Calculated properties

Task: estimate the HSE result for tetragonal CsSbClF3 [I-42m, No. 121].
Answer: theoretical band gap 4.75 eV

Task: estimate the HSE06@PBE result for orthorhombic GeSi2O6 [C222, No. 21] (-1.6% biaxial strain in the (001) plane).
Answer: theoretical band gap 6.65 eV

Q: What does HSE give for cubic K2PuHfO6 [Fm-3m, No. 225]?
A: The theoretical band gap is 2.16 eV.

Task: estimate the HSE result for monoclinic K3TlNp2Se6 [C2/m, No. 12].
Answer: theoretical band gap 1.14 eV

Task: estimate the HSE result for orthorhombic LaScSe3 [Pnma, No. 62].
Answer: theoretical band gap 0.57 eV

Q: What does HSE give for triclinic BaBi6O4(PO4)4 [P-1, No. 2]?
A: The theoretical band gap is 4.88 eV.

Q: What does r²SCAN give for monoclinic Mg6STe5 [C2/m, No. 12]?
A: The theoretical band gap is 1.01 eV.

Task: estimate the HSE result for orthorhombic CuSbOSe [Aem2, No. 39].
Answer: theoretical band gap 1.40 eV

Task: estimate the HSE result for monoclinic Fe2TiTe3 [P2_1/m, No. 11].
Answer: theoretical band gap 0.00 eV

Q: What does HSE give for Pb4Cd2Se5Te [P-3m1]?
A: The theoretical band gap is 0.79 eV.

Task: estimate the optPBE-vdW result for rhombohedral LaGe2 [R-3m, No. 166].
Answer: theoretical band gap 0.00 eV
In experiments on LaGe2 (ThSi2 type (tI12), I41/amd), the band gap is 0 eV (a metal, no gap).

Task: estimate the r²SCAN+rVV10 result for monoclinic Sn(OH)Cl [C2/m, No. 12].
Answer: theoretical band gap 2.74 eV